Simulation summary

Q: What does HSE give for a gallium–zinc defect pair (Ga_In–Zn_In) in c-In2O3 (remark: the host may rearrange around Ga_In–Zn_In(+1))?
A: The magnetic moment (q = +1) is 2 μ_B.